Computed values

formula	space group	theory	B0 [GPa]
Zr3CrSe8	R-3m	r2SCAN+rVV10	34